{"formula": "Fe2MnSi", "sg": "Fm-3m", "xc": "LDA", "cell volume V [Å³]": 163.5, "number of formula units Z": 4, "volume per atom [Å³]": 10.22}
{"formula": "gallium vanadate", "sg": "No. 63", "xc": "PBEsol", "cell volume V (24 atoms) [Å³]": 276.6}
{"formula": "α-Ti", "sg": "P63/mmc", "xc": "PBEsol", "cell volume V (2 atoms) [Å³]": 33.27}
{"formula": "IrPt", "sg": "Cmmm", "xc": "r2SCAN", "cell volume V (4 atoms) [Å³]": 60.48, "volume per atom [Å³]": 15.12}
{"formula": "SrAs₂O₆", "sg": "No. 162", "xc": "r2SCAN", "cell volume V [Å³]": 112.2, "number of atoms in the cell": 9, "volume per atom [Å³]": 12.47}
{"formula": "Ge3Sn", "sg": "Fm-3m", "xc": "r2SCAN-L", "cell volume V [Å³]": 339.2, "number of formula units Z": 4, "volume per atom [Å³]": 21.20}
{"formula": "IrPd₃", "sg": "No. 221", "xc": "vdW-DF-cx", "cell volume V [Å³]": 57.63, "number of formula units Z": 1}
{"formula": "MgCdCu₄O₆", "sg": "No. 25", "xc": "rMS-RPBEl", "cell volume V [Å³]": 136.3, "number of formula units Z": 1}